Bi2 O10 P1 Ta1 (space group Fmmm), under an applied pressure of 8 GPa
functional: r2SCAN
cell length a: 6.876 Å
cell length b: 7.618 Å
cell length c: 12.57 Å
crystallographic density D_x: 7.968 g/cc
mean distance to the closest neighbouring atom: 1.832 Å
mean bond length between the Bi site and its 6 nearest neighbours: 2.014 Å

Cd2 Cu4 Hf1 S8 Sn1 (space group Amm2), uniaxial strain ε = +1.6% along [100]
functional: HSE06
cell length a: 8.087 Å
cell length b: 7.957 Å
cell length c: 10.73 Å
crystallographic density D_x: 4.966 g/cc
mean distance to the closest neighbouring atom: 2.382 Å
shortest Hf nearest-neighbour distance: 2.397 Å

MgAu7 (space group I4/mmm)
functional: r2SCAN
EFG V_zz (Mg): -0.04 ×10²¹ V/m²

Ni2Si/Si(001), with segregated Pd
functional: r2SCAN with HSE06 band edges
remark: this method failed its lab check
n-type Schottky barrier height: 0.58 eV
p-type Schottky barrier height: 0.54 eV